Computed values

Compound; Functional; Result
Pm-3m TiRe(111) on Fm-3m Ni(111); r2SCAN+rVV10; "ideal work of separation (W_sep) 4.58 J m⁻²; shortest film–substrate distance 2.43 angstrom; CPD -0.53 eV"
I4/mmm Li2CN2(101) on P63/mmc InSe(0001); r2SCAN+rVV10; "ideal work of separation (W_sep) 0.247 J m⁻²; shortest film–substrate distance 2.74 angstrom; interface dipole potential step ΔV -0.0562 eV"
cubic silicon(110) covered by zinc-blende beryllium telluride (110), coincidence cell 3; r2SCAN+rVV10; "ideal work of adhesion 1.31 J m⁻²; shortest cross-interface distance d_min 2.23 angstrom; interfacial dipole shift -0.57 eV"
orthorhombic Ag3Sn(001) covered by cubic cobalt monosilicide (100), coincidence cell 2; r2SCAN+rVV10; "ideal work of separation (W_sep) 1.99 J m⁻²; shortest film–substrate distance 2.47 angstrom; CPD 0.205 eV"